Simulation summary

Q: What does r²SCAN+rVV10 give for the (311) facet of cubic CdSc2Te4 [Fd-3m, cubic]?
A: The surface energy is 0.60 J/m2.

Q: What does r²SCAN give for the (10-10) facet of hexagonal RbAu5 [P6/mmm, hexagonal] (top layer a half layer of RbAu, then Au)?
A: The surface energy is 0.71 J/m2.

Q: What does r²SCAN+rVV10 give for the (010) facet of orthorhombic Sr3EuO4 [Cmmm, orthorhombic]?
A: The surface energy is 0.71 J/m2.

Task: estimate the r²SCAN+rVV10 result for the (111) facet of cubic TlBaBiTeO6 [F-43m, cubic] (remark: perhaps lowered by a distortion).
Answer: surface energy 0.84 J/m2

Q: What does r²SCAN give for the (001) surface of CsBaNbS4 [P21/m]?
A: The surface energy is 0.13 J/m2.

Task: estimate the r²SCAN+rVV10 result for the (11-1) facet of monoclinic TlAuBr4 [C2/c, monoclinic].
Answer: surface energy 0.20 J/m2

Q: What does r²SCAN give for the (10-11) surface of 8H-SiC [P63mc] (remark: may be polar)?
A: The surface energy is 3.72 J/m2.
Measurements on SiC (phase not stated) find a mean surface energy of 2.8 J/m² (ceramic).

Task: estimate the r²SCAN result for the (010) facet of orthorhombic SmAsS [Pnma, orthorhombic] (top layer SmAsS, then SmAsS).
Answer: surface energy 1.05 J/m2